Calculated properties

r2SCAN run on CrRuRhGe (#216) finished: magnetic moment = 0.00 μB/formula unit
r2SCAN run on BaGd₂S₃ (#12) finished: total spin moment = 0.00 μB per formula unit